DFT results

Compound & Space group & Case & Method & Remark & Theoretical band gap [eV] & expt. \\
\hline
Ti$_{3}$Ta$_{3}$C$_{2}$N$_{4}$ & #156 & same cell size and shape as Ti$_{3}$V$_{3}$C$_{2}$N$_{4}$ & WC & - & 0.00 & - \\
CsBeF3 & Pnma & - & HSE & - & 9.12 & - \\
hexagonal perovskite Ba$_{5}$Ta$_{4}$O$_{15}$ & - & - & HSE & - & 4.55 & optical gap = 4.06 eV (undoped) \\
NaMgCrF$_{6}$ & #163 & - & HSE & - & 6.05 & - \\
YUF6 & Fm-3m & - & r2SCAN+U & - & 1.58 & - \\
C$_{4}$H$_{12}$Br$_{4}$FeAs & #216 & - & mBEEF & - & 1.91 & - \\
L10 VRh & - & at p = 12 GPa & GW (G₀W₀@PBEsol) & - & 0.00 & - \\
Sr$_{3}$IrCu & #59 & - & r²SCAN & - & 0.00 & - \\
VS & Cmcm & - & r²SCAN & - & 0.00 & - \\
PbGa2Br4 & Cmmm & - & HSE & - & 1.82 & - \\
K2BaSnI6 & R3 & at 4 GPa & HSE & - & 3.46 & - \\
CoNbO$_{4}$ & #12 & - & HSE & - & 3.36 & - \\
RbNaCdO$_{2}$ & - & (001) surface slab, film thickness ~7 Å, plane indexed on the ordered lattice & HSE & - & 2.62 & - \\
ordered AlSb$_{0.5}$P$_{0.5}$ & #115 & - & HSE & - & 1.24 & - \\
LaBrClI & #6 & +2.25% shear deformation between [100] and [010] & HSE & - & 3.92 & - \\
DyMoO$_{4}$F & #14 & - & HSE & 4f levels left out & 5.27 & - \\
CsRa2I5 & Immm & - & r2SCAN+rVV10 & - & 3.55 & - \\
Tl$_{2}$Sr$_{3}$Cl$_{8}$ & #12 & - & HSE & - & 5.35 & - \\
Na3Ce2PuS6 & C2/m & - & HSE & - & 2.81 & - \\
CoBrF$_{2}$ & #12 & - & HSE & - & 0.00 & - \\
Cu$_{2}$MgSiTeS$_{3}$ & #8 & - & HSE & - & 2.16 & - \\
BaRaCaSO$_{6}$ & #216 & - & vdW-DF2 & - & 2.01 & - \\
(10-10) Hf$_{6}$GaP$_{2}$ surface & #189 & 12.3 Å slab & HISS & - & 0.00 & - \\
PbSnMgTe$_{3}$ & #44 & +2% (100) biaxial strain & HSE & - & 0.31 & - \\
HfSnPtSe$_{6}$ & #156 & same cell size and shape as HfSnPtS$_{6}$ & r²SCAN & - & 0.00 & - \\
MoAuAl & I4mm & - & r2SCAN-L & - & 0.00 & - \\
Ag5AuIn2 & Pbam & - & r²SCAN & - & 0.00 & - \\
AlO(OH) & Cmc21 & - & HSE & - & 7.34 & - \\
Zr2AlB6 & R-3m & - & LAK & - & 0.00 & - \\
Mn$_{3}$CoPd$_{12}$ & #123 & - & r²SCAN & - & 0.00 & - \\
CrB2 & R-3m & on the lattice of MoB2 & LDA (VWN) & - & 0.00 & unstrained CrB2 (P6/mmm): band gap = 0 eV (a metal, no gap) \\
EuMnH$_{5}$ & #62 & - & r²SCAN & - & 0.00 & - \\